DFT results

| formula | space group | theory | compression modulus [GPa] |
|---|---|---|---|
| CdP4 | P21/c | r2SCAN+rVV10 | 68 |
| NbTi3N4 | Cmmm | GFN1-xTB (tight binding) | 241 |